formula	space group	theory	cell volume V [Å³]	number of formula units Z
orthorhombic Cu2LiPS4	Pmn21	r2SCAN meta-GGA	286.4	2